First-principles data

When Ba2OTe (Cmcm) is calculated with r2SCAN+rVV10, the vibrational contribution to the entropy at 50 K is 33.2 J/(mol K), the vibrational contribution to the entropy at 100 K is 76.4 J/(mol K), the vibrational contribution to the entropy at 200 K is 133.6 J/(mol K), the vibrational contribution to the entropy at 298 K is 170.8 J/(mol K), the vibrational contribution to the entropy at 600 K is 238.8 J/(mol K) and the vibrational contribution to the entropy at 1000 K is 289.2 J/(mol K).
When Sc2TaNbGe2 (P-4m2) is calculated with PBEsol+DMFT, the Sommerfeld coefficient is 18.984 mJ/(mol K²).
When Ge3Sn (R3m) is calculated with DFT (PBEsol), the min. optical phonon freq. at Γ (imag. as negative) is 48.42 cm-1, the directionally averaged linear coefficient of thermal expansion (CTE) at 300 K is 6.944 ×10⁻⁶ K⁻¹, the in-plane (⊥ c) coefficient of linear thermal expansion at 300 K is 6.931 ×10⁻⁶ K⁻¹, the c-axis coefficient of thermal expansion (CTE) at 300 K is 6.971 ×10⁻⁶ K⁻¹, the thermodynamic Grüneisen parameter γ_th at 300 K is 0.798 and the C_p at 300 K is 94.68 J/(mol K).
When Rh3Cu4Ni (Cmmm) is calculated with PBEsol+DMFT, the Sommerfeld coefficient is 49.368 mJ/(mol K²).
When Ag2InAlTe4 (I-4) is calculated with r2SCAN+rVV10, harmonic, the upper bound over lower bound of the lowest forbidden phonon frequency range (DFT-r2SCAN, 1 if there is none) is 1.15, the DFT-r2SCAN zero point energy is 22.9 meV atom⁻¹ and the S_vib(298 K, r2SCAN) is 356.8 J/(mol K).
We ran DFT (r2SCAN) on NiSn2Te2F2 (P-4m2) and found that its hull distance is 209 meV atom⁻¹, its atomization energy per atom is 3.46 eV/atom, its DOS at E_F is 0.47 per eV per atom, its unenhanced Sommerfeld coefficient γ is 7.70 mJ/(mol K²), its ρ is 6.61 g/cm3 and its energy of formation including the spin-orbit interaction is -0.958 eV/atom.
We ran DFT (r2SCAN) on Mg2TiIr5Si2 (P4/mbm) and found that its hull distance is 92 meV atom⁻¹, its atomization energy per atom is 5.99 eV/atom, its DOS at E_F is 0.24 per eV per atom, its unenhanced Sommerfeld coefficient γ is 5.7 mJ/(mol K²), its ρ is 12.38 g/cm3 and its energy of formation including the spin-orbit interaction is -0.661 eV/atom.
When La2RhIr3As4 (P-4m2) is calculated with DFT (r2SCAN), the hull distance is 2 meV atom⁻¹, the atomization energy per atom is 5.57 eV/atom, the DOS at E_F is 0.53 per eV per atom, the unenhanced Sommerfeld coefficient γ is 12.4 mJ/(mol K²), the ρ is 11.14 g/cm3 and the energy of formation including the spin-orbit interaction is -0.941 eV/atom.
When BaGaAsO (P63mc) is calculated with DFT (r2SCAN), the vibrational contribution to the entropy at 50 K is 16.4 J/(mol K), the vibrational contribution to the entropy at 100 K is 46.8 J/(mol K), the vibrational contribution to the entropy at 200 K is 95.6 J/(mol K), the vibrational contribution to the entropy at 298 K is 130.4 J/(mol K), the vibrational contribution to the entropy at 600 K is 196.0 J/(mol K) and the vibrational contribution to the entropy at 1000 K is 246.4 J/(mol K).
We ran r2SCAN+U on CoPtF6 (R-3) and found that its C_V,m at 50 K is 30.4 J/(mol K), its C_V,m at 100 K is 76.8 J/(mol K), its C_V,m at 200 K is 135.2 J/(mol K), its C_V,m at 298 K is 162.4 J/(mol K), its C_V,m at 600 K is 188.8 J/(mol K) and its C_V,m at 1000 K is 195.2 J/(mol K).
We ran DFT (r2SCAN) on YRh4B4 (P42/nmc) and found that its C_V,m at 50 K is 38.7 J/(mol K), its C_V,m at 100 K is 92.7 J/(mol K), its C_V,m at 200 K is 155.7 J/(mol K), its C_V,m at 298 K is 185.4 J/(mol K), its C_V,m at 600 K is 212.4 J/(mol K) and its C_V,m at 1000 K is 219.6 J/(mol K).
We ran DFT (r2SCAN) on NaSrPt6B2 (P6/mmm) and found that its hull distance is 19 meV atom⁻¹, its atomization energy per atom is 5.55 eV/atom, its DOS at E_F is 0.27 per eV per atom, its unenhanced Sommerfeld coefficient γ is 6.4 mJ/(mol K²), its ρ is 14.08 g/cm3 and its energy of formation including the spin-orbit interaction is -0.583 eV/atom.